NbMnSi (space group P-62m), double counting: fixed, bands: r2scan, kelvin: 600 by r2SCAN+DMFT at 600 K with a fixed double counting, paramagnetic => charge gap of the paramagnetic DMFT solution 0.0 eV, largest long-lived local moment along one axis in paramagnetic DMFT 1.03 Bohr magnetons, largest instantaneous local magnetic moment along one axis from DMFT 2.18 Bohr magnetons
NiPd₆In (space group Fm3̄m), double counting: fixed, kelvin: 600 by PBEsol+DMFT at 600 K with a fixed double counting, paramagnetic => charge gap of the paramagnetic DMFT solution 0.0 eV, largest long-lived local moment along one axis in paramagnetic DMFT 0.70 Bohr magnetons, largest instantaneous local magnetic moment along one axis from DMFT 1.06 Bohr magnetons
ZrNb3Fe8 (space group P-4m2), double counting: fixed, bands: r2scan, kelvin: 600 by r2SCAN+DMFT at 600 K with a fixed double counting, paramagnetic => charge gap of the paramagnetic DMFT solution 0.0 eV
Mn2Ti5N8 (space group I4/mmm), double counting: following, bands: r2scan, kelvin: 600 by r2SCAN+DMFT at 600 K, paramagnetic => charge gap of the paramagnetic DMFT solution 0.0 eV
Cu₆NiAl₇Te₁₄ (space group P4̄m2), double counting: fixed, bands: pbesol, kelvin: 600 by PBEsol+DMFT at 600 K with a fixed double counting, paramagnetic => charge gap of the paramagnetic DMFT solution 0.7 eV, largest long-lived local moment along one axis in paramagnetic DMFT 0.90 Bohr magnetons, largest instantaneous local magnetic moment along one axis from DMFT 1.02 Bohr magnetons